DFT results

* Hf₃In₂B₄ (P3̄m1): r2SCAN meta-GGA volume 14 Å³ per atom
* Ra(OH)₂·3H₂O (Pnma): r2SCAN+rVV10 mean Bader basin volume (Ra) 28.2 Å³, mean Bader basin volume (O) 17.6 Å³, mean Bader basin volume (H) 1.7 Å³
* TiNi5Al2 (I4/mmm): r2SCAN meta-GGA formation energy -0.5 eV per atom
* Ta₈Ru₃Zn (P4/mmm), at 12 GPa: DFT (PBEsol) density of states within about 0.4 eV of the Fermi level 0.694 states/eV per atom
* CuTi₅S₁₀ (P1̄): r2SCAN meta-GGA elastic constant (C44) 40.5 GPa, elastic constant (C55) 50.1 GPa, elastic constant (C66) 29.1 GPa, elastic constant (C14) 6.9 GPa, elastic constant (C15) -3.0 GPa, elastic constant (C16) 4.9 GPa
* MnInAlS₄ (I4̄): HSE06 hybrid DFT theoretical least direct gap 3.28 eV
* ErCu₄Ag (F4̄3m): r2SCAN meta-GGA volume 15 Å³ per atom
* Mo₂TiC₃ (I4/mmm): PET-OMAD-S (machine-learned potential) bulk modulus 295 GPa